First-principles data

Task: estimate the r2SCANh result for CdAl16Sn7O32 in Pm.
Answer: unit-cell volume 776.2 Å³ and number of atoms in the cell 56

Q: What does GGA-PBEsol give for V2IrC in R3m?
A: The unit-cell volume (hexagonal axes, 12 atoms) is 134.4 Å³.